Calculated properties

r²SCAN run on orthorhombic Ti2Y (Cmcm, #63) finished: elastic stiffness C11 = 112 GPa, elastic stiffness C12 = 32.9 GPa, elastic stiffness C13 = 39.8 GPa, elastic stiffness C22 = 124 GPa, elastic stiffness C23 = 33.6 GPa, elastic stiffness C33 = 117 GPa
r²SCAN run on rhombohedral InHf2N (R-3m, #166) finished: volume-normalized absorption cross section of a small nanosphere in water (400–700 nm) = 13 μm²/μm³, volume-normalized absorption cross section of a small nanosphere in water (700–1350 nm) = 4.7 μm²/μm³
PBEsol run on orthorhombic NbYO4 (Cmcm, #63) finished: elastic Debye temperature θ_D = 345.8 K
r²SCAN run on tetragonal Ga4Pd8La (I4/mmm, #139) finished: avg. Bader vol. (La) = 19.5 Å3, avg. Bader vol. (Pd) = 17.6 Å3, avg. Bader vol. (Ga) = 12.4 Å3
rVV10 run on HfTaTeSSe2 (Pm), 2 + 2 superlattice finished: density of states N(E) averaged over approximately E_F ± 0.4 eV = 0.474 states/eV per atom
r²SCAN+rVV10 run on Zr0.85Ba0.15O1.345N0.336 glass (remark: a learned potential made the glass; this method failed its lab check; its conductivities tend to be low) finished: κ_AF(300 K) = 0.856 W/m-K, thermal diffusivity (300 K) = 0.370 mm²/s
r²SCAN run on Na3AsS3 (P213), at 300 K finished: 50% quantile of the κ_L-weighted phonon frequency distribution for a 100 nm grain size = 40 1/cm, 90% quantile of the κ_L-weighted phonon frequency distribution for a 100 nm grain size = 111 1/cm
r²SCAN+rVV10 run on monoclinic ZrInNiTe3 (P2_1/m, #11) finished: Fermi-level density of states g(E_F) in the presence of SOC = 0.41 per eV per atom
r²SCAN with HSE06 band edges run on triclinic Y2MoO12Se3 (P-1, #2), Mo interstitial (Mo_i) finished: ZPL of the conduction-band-to-defect transition (initial charge state +3) = 2.27 eV, Franck-Condon shift d_FC for capture of an electron by a center of charge +3 = 0.36 eV, average phonon energy for electron capture in charge state +3 = 121 meV, classical electron capture barrier for charge state +3 = 2.55 eV, luminescence peak if a centre of charge +3 captures an electron radiatively = 1.91 eV
r²SCAN run on tetragonal AlInCu2Rh2Hf2 (P-4m2, #115) finished: Im ε_inter at ħω = 3 eV = 16, Im ε_inter at ħω = 5 eV = 15
HSE06 run on rhombohedral Ir4As4Se3S (R3, #146) finished: calculated E_gap = 2.2 eV
r²SCAN+SOC run on orthorhombic AlCo3W2 (Cmmm, #65), -3.6% biaxial strain in (001), no Poisson relaxation finished: density of states N(E) averaged over approximately E_F ± 0.2 eV = 0.692 states/eV per atom, ΔE vs. the undeformed cell = 67.02 meV atom⁻¹, average in-plane stress (tensile positive) = -26.29 GPa
r²SCAN+rVV10 and PBEsol+U run on Li2UBr6 (P-31c) finished: static ε_r = 7
HSE06 run on BaLa2Co (P-3m1) finished: bulk modulus = 22 GPa
r²SCAN run on Y5Sn4 (P63/mcm) finished: calculated E_gap = 0.0 eV
r²SCAN run on Sc3InN0.75C0.25 (Pm-3m, #221), randomly mixed alloy finished: mean atomic volume = 18 Å^3/atom